r²SCAN run on BaPt₅Pb₃ (Cmcm, orthorhombic) finished: ΔHf = -0.36 eV/atom
r²SCAN run on Y2(SO4)3 (C222) finished: ΔHf = -2.26 eV/atom [observed: Y2(SO4)3 (phase not stated): formation enthalpy = -3952 kJ/mol, or -2.409 eV/atom (298 K)]
LDA run on A15 V₃Sn finished: ΔHf = -0.10 eV/atom [observed: formation enthalpy = -66.9 kJ/mol (cubic, 298 K)]
r2SCAN+rVV10 run on ordered TlBr₀.₅Cl₀.₅ (Fd3̄m, cubic) finished: ΔHf = -1.05 eV/atom
r2SCAN+U run on GeVO₄ (Cc, monoclinic) finished: ΔHf = -2.15 eV/atom
PBE run on AgAuF₈ (R3̄, rhombohedral) finished: ΔHf = -0.84 eV/atom
r²SCAN run on Pt₄Si (P4/nmm, tetragonal) finished: ΔHf = -0.48 eV/atom
PBE+D3(BJ) run on In4SbAs3 (P-43m) finished: ΔHf = -0.13 eV/atom